First-principles data

r2SCAN+D3(BJ) run on hydrogen phosphide in Ama2 finished: unit cell volume (16 atoms) = 218.1 Å³, volume per atom = 13.63 Å³
DFT-LDA run on YScS2 (yttrium scandium sulfide) in P4/mmm finished: unit cell volume = 73.57 Å³, number of atoms in the cell = 4
r2SCAN meta-GGA run on intermetallic NiPdGaAl in F-43m finished: unit cell volume = 210.3 Å³, number of formula units Z = 4
r2SCAN meta-GGA run on Ce3Si (cerium silicide) in Pm-3m finished: unit-cell volume (4 atoms) = 98.28 Å³
DFT (PBEsol) run on Hg8SeTe7 in Fmm2 finished: unit-cell volume = 2175 Å³, number of atoms in the cell = 64, volume per atom = 33.98 Å³
vdW-DF3-opt2 run on intermetallic Mg2AuSn in P4/mmm finished: cell volume = 82.70 Å³, number of formula units Z = 1
r2SCAN meta-GGA run on palladium(IV) oxide in P42/mnm finished: cell volume V (Z = 2) = 64.26 Å³
HSE06 hybrid DFT run on Li3BiS4 in I-42m finished: cell volume V (16 atoms) = 358.8 Å³
r2SCAN meta-GGA run on Ni2ZrSnS6 in R3 finished: unit-cell volume (hexagonal axes, Z = 3) = 570.3 Å³
SevenNet-0 (machine-learned potential) run on Na2H2OTe in Pm finished: conventional cell volume = 114.1 Å³, number of formula units Z = 1
r2SCAN+rVV10 run on TaSe4 in P4/mcc finished: unit cell volume (Z = 2) = 223.9 Å³, volume per atom = 22.39 Å³
r2SCAN meta-GGA run on intermetallic UNi2Be3 in P6/mmm finished: volume of the unit cell = 72.84 Å³, number of formula units Z = 1
PET-OMAD-S (machine-learned potential) run on GaAl2SbAs2 in I-4m2 finished: unit cell volume (Z = 2) = 298.1 Å³
PET-OMat-S (machine-learned potential) run on Ag2GeWSe6 in R3 finished: conventional cell volume (hexagonal axes, Z = 3) = 712.9 Å³
r2SCAN meta-GGA run on RbHo(SO4)2 in P-3 finished: unit cell volume (Z = 1) = 196.7 Å³
r2SCAN meta-GGA run on Nb5Al3 in I4/mcm finished: unit cell volume (32 atoms) = 550.4 Å³, volume per atom = 17.20 Å³
r2SCAN meta-GGA run on LaOsSi3 (lanthanum osmium silicide) in I4mm finished: volume of the conventional unit cell (Z = 2) = 183.5 Å³
r2SCAN meta-GGA run on intermetallic La6AgIn3 in P21/m finished: unit-cell volume = 624.2 Å³, number of atoms in the cell = 20
MACE-MPA-0 (machine-learned potential) run on BeCdSe2 (beryllium cadmium selenide) in Pna21 finished: cell volume (16 atoms) = 367.1 Å³
DFT (PBEsol) run on VNbO4 (vanadium niobium oxide) in Cmmm finished: cell volume (Z = 2) = 129.2 Å³
r2SCAN meta-GGA run on Cd3Mn3Se4Te2 in P3m1 (remark: not the ground state) finished: conventional cell volume (12 atoms) = 352.0 Å³
rev-vdW-DF2 run on Ga2TeSe in P63mc finished: unit cell volume = 223.2 Å³, number of atoms in the cell = 8
MS2 run on Li3Sb in Fm-3m finished: unit-cell volume = 275.6 Å³, number of atoms in the cell = 16, volume per atom = 17.22 Å³
DFT-LDA run on CdI2-type vanadous chloride (remark: not the ground state) finished: conventional cell volume = 58.31 Å³, number of formula units Z = 1
r2SCAN+rVV10 run on (NH4)2Mg3(SO4)3(OH)2·2H2O in Cmc21 finished: volume of the conventional unit cell = 1307 Å³, number of formula units Z = 4
DFT (PBEsol) run on La2Te2S in P-3m1 finished: volume of the unit cell = 172.5 Å³, number of formula units Z = 1
r2SCAN meta-GGA run on FrPbCO3F in P-6m2 finished: cell volume V (Z = 1) = 129.8 Å³
r2SCANh run on Ca8ZrTi7Te8O48 in P312 finished: unit-cell volume = 924.5 Å³, number of formula units Z = 1, volume per atom = 12.84 Å³
r2SCAN meta-GGA run on HfTi2AlC in P4/mmm finished: cell volume V = 77.65 Å³, number of formula units Z = 1, volume per atom = 15.53 Å³
r2SCAN meta-GGA run on Cu2HfO5 (copper hafnium oxide) in C2/m finished: unit cell volume = 231.0 Å³, number of formula units Z = 2
PET-OMat-S (machine-learned potential) run on BaCaFeN2 in C2/m finished: volume of the unit cell (Z = 4) = 394.9 Å³
DFT-LDA run on VNICl3 in P-1 finished: unit cell volume = 284.8 Å³, number of formula units Z = 2